Task: estimate the r²SCAN result for Tl2Ir2O7 [Fd-3m].
Answer: conventional cell volume 1069 Å³ and number of formula units Z 8

Task: estimate the r²SCAN result for Ca2ScNbO6 [Fm-3m].
Answer: cell volume (40 atoms) 515.0 Å³

Task: estimate the r²SCAN+rVV10 result for HgPH$_{3}$ [P2$_{1}$/m].
Answer: conventional cell volume (Z = 2) 173.5 Å³

Task: estimate the rev-vdW-DF2 result for CrSeTe [P3m1].
Answer: unit-cell volume 67.91 Å³ and number of atoms in the cell 3

Q: What does BEEF-vdW give for As2STe2 [P2/m]?
A: The unit cell volume is 275.6 Å³ and the number of formula units Z is 2.

Task: estimate the GGA-PBEsol result for ordered Ba$_{0.25}$Sr$_{0.75}$S [P4/mmm].
Answer: cell volume 224.4 Å³ and number of atoms in the cell 8

Q: What does r²SCAN give for Ca$_{2}$PtAu$_{3}$Al$_{4}$ [P-4m2]?
A: The unit cell volume (Z = 1) is 197.6 Å³.

Q: What does r²SCAN give for Y$_{3}$In$_{2}$Ga$_{3}$O$_{12}$ garnet?
A: The volume of the unit cell is 1994 Å³ and the number of atoms in the cell is 160.

Q: What does GGA-PBEsol give for monoclinic NaHO [P2$_{1}$/m]?
A: The volume of the unit cell is 62.46 Å³ and the number of formula units Z is 2.

Q: What does optB86b-vdW give for Hf$_{2}$ZrTiSi$_{2}$ [Fmm2]?
A: The unit cell volume is 430.3 Å³ and the number of formula units Z is 4.

Q: What does r²SCAN give for ordered Sc$_{2}$Sn$_{0.5}$Si$_{0.5}$S [I-4m2]?
A: The unit cell volume is 328.2 Å³ and the number of atoms in the cell is 16.

Task: estimate the PET-OMat-S (machine-learned potential) result for Ta$_{3}$NbCo$_{2}$ [Fmm2].
Answer: volume of the unit cell 374.2 Å³ and number of formula units Z 4